DFT results

[PBEsol] LaOsSbO6 (P312) (remark: another spin order may be lower): magnetic moment = 2.00 μB per formula unit
[PBEsol] LaTh₂ (P4/nmm): magnetic moment = 0.00 μB per formula unit
[AM05] K2CuFeH6 (P4/mmm) (remark: another spin order may be lower): magnetic moment = 1.68 μB per formula unit
[r2SCAN] HfMn₃Li₈ (P3m1) (remark: not the ground state): magnetic moment = 12.21 μB per formula unit
[r2SCAN] FeNi₇ (Fm-3m): magnetic moment = 7.98 μB per formula unit
[r2SCAN] Mg₂TiGeO₆ (R3): magnetic moment = 0.00 μB per formula unit
[r²SCAN+rVV10] LiTlOsBr₆ (P-31c): magnetic moment = 0.00 μB per formula unit
[PBE] Tl7Ga2Cl11 (P1): magnetic moment = 0.00 μB per formula unit
[HISS] Zr₈Ir₅RhMn₂ (Cm) (remark: another spin order may be lower): magnetic moment = 6.76 μB per formula unit
[r²SCAN+rVV10] LiNbO3-type PbZnO3 (R3c): magnetic moment = 0.00 μB per formula unit
[r2SCAN] Er₂NiSb₂ (P-4m2) (remark: 4f moments left out): magnetic moment = 0.00 μB per formula unit
[HSE06] Co3Sn2S2 (R-3m): magnetic moment = 1.00 μB per formula unit
[r²SCAN+rVV10] hexagonal rhodium monoboride: magnetic moment = 0.00 μB per formula unit
[r²SCAN+rVV10] BaThPb₂ (Fm-3m): magnetic moment = 0.00 μB per formula unit
[r2SCAN] Mn4Al13Si4 (F-43m): magnetic moment = 1.58 μB per formula unit
[r2SCAN] GeSbAs (Pnma): magnetic moment = 0.00 μB per formula unit